First-principles data

DFT (r2SCAN) gives Nb2EuB6 (P6/mmm) a density ρ of 7.26 g/cc, an E_hull (compound itself excluded from the hull) of 3 meV atom⁻¹, a cohesive energy of the solid of 6.47 eV per atom and a N(EF) of 0.31 per eV per atom.
DFT (PBEsol) gives PtZrGe (F-43m) (-1% uniaxial strain parallel to [110]) a density ρ of 10.37 g/cc, a ⟨dNN⟩ of 2.646 Å, a shortest Ge–neighbor distance in the first coordination shell of 2.644 Å, a longest Ge bond length in the first coordination shell of 2.661 Å and an average transverse strain of 0.321 %.